NbOI₂ (niobium oxide diiodide) (space group C2), (401) facet, terminated by I over I, NbO, I and NbO
functional: r2SCAN+rVV10
displacement of surface iodine atoms away from the middle of the slab: -0.51 Å